We ran an optimally tuned hybrid with spin-orbit coupling on gold cyanide (P6mm, no. 183) and found that its calculated band gap is 1.85 eV.
When rock-salt thulium antimonide is calculated with r²SCAN+rVV10 (remark: 4f levels left out), the calculated band gap is 0.00 eV.